Simulation summary

We ran DFT (PBEsol) on monoclinic Al₂Ga₂N₃Sb [Pm] and found that its unit-cell volume is 124.3 Å³ and its number of atoms in the cell is 8.
When orthorhombic La-Pt compound LaPt [Cmcm] is calculated with MS2, the unit-cell volume is 196.3 Å³ and the number of atoms in the cell is 8.
When trigonal silver thallium gallium fluoride AgTl₂GaF₆ [P3̄m1] is calculated with PET-MAD-S 1.6 (machine-learned potential), the unit-cell volume is 181.9 Å³ and the number of formula units Z is 1.
When monoclinic Al₃BGaN₈Sc₃ [Pm] is calculated with PET-OMat-S (machine-learned potential), the unit-cell volume is 187.5 Å³ and the number of atoms in the cell is 16.
We ran r2SCAN meta-GGA on orthorhombic Mg-Pt-Au compound Mg₇Pt₂Au₂ [Imm2] and found that its unit-cell volume is 399.7 Å³ and its number of formula units Z is 2.
We ran r²SCAN+U on monoclinic Cl₄O₂VW [C2/c] and found that its unit-cell volume is 735.0 Å³, its number of formula units Z is 4 and its volume per atom is 22.97 Å³.
When 1T-platinum diselenide [P3̄m1] is calculated with DFT (PBEsol), the unit-cell volume (3 atoms) is 59.61 Å³.
We ran r2SCAN meta-GGA on tetragonal copper beryllium oxide Cu₂BeO₂ [I4₁/acd] and found that its unit-cell volume is 485.6 Å³, its number of formula units Z is 8 and its volume per atom is 12.14 Å³.